When AuB (I4/mmm) is calculated with HSE06, the cell volume is 114.6 Å³ and the number of formula units Z is 4.

When IIn₂Sb (P6₃mc, No. 186) is calculated with PET-OMat-S+D3(BJ) (machine-learned potential), the cell volume (Z = 2) is 320.3 Å³.

When ClKO₄SZn (P-1, No. 2) is calculated with r2SCAN, the cell volume (16 atoms) is 321.1 Å³.

We ran PBEsol on pyrite-type palladium diselenide and found that its cell volume is 232.8 Å³ and its number of formula units Z is 4.

When BaCuS₃Sm (Cmcm, No. 63) is calculated with r2SCAN, the cell volume is 574.1 Å³ and the number of atoms in the cell is 24.

When Sr3PbTe4 (Pmmm) is calculated with r2SCAN, the cell volume is 297.0 Å³ and the number of atoms in the cell is 8.

We ran HSE06 on lithium strontium orthosilicate (I-42m, No. 121) and found that its cell volume (Z = 2) is 177.9 Å³.

When Al₃Co₅ (Im-3m, No. 229) is calculated with HSE06, the cell volume is 191.4 Å³ and the number of atoms in the cell is 16.